DFT results

When ScCoNiB2 (I-4m2, tetragonal) is calculated with r²SCAN, the B 2p orbital occupancy per atom is 2.7 and the band center ε_2p − EF of occupied B states is -3.86 eV.

When V5Ge2As (I4/mcm, tetragonal) is calculated with r²SCAN, the As 4s orbital occupancy per atom is 1.5, the band center ε_4s − EF of occupied As states is -12.76 eV, the As 4p orbital occupancy per atom is 3.8 and the band center ε_4p − EF of occupied As states is -5.01 eV.

When K3NaHf2S6 (C2/m, monoclinic) is calculated with r²SCAN, the K 3p orbital occupancy per atom is 6.0, the centroid of the occupied K 3p PDOS (E_VBM = 0) is -13.09 eV, the Hf 5d orbital occupancy per atom is 2.5, the S 3p orbital occupancy per atom is 5.0 and the centroid of the occupied S 3p PDOS (E_VBM = 0) is -1.68 eV.

We ran r²SCAN on CsRbTiF6 (P312, trigonal) and found that its Cs 5p orbital occupancy per atom is 6.0, its centroid of the occupied Cs 5p PDOS (E_VBM = 0) is -4.20 eV, its Rb 4p orbital occupancy per atom is 6.0, its centroid of the occupied Rb 4p PDOS (E_VBM = 0) is -6.57 eV, its Ti 3d orbital occupancy per atom is 1.7 and its centroid of the occupied Ti 3d PDOS (E_VBM = 0) is -2.19 eV.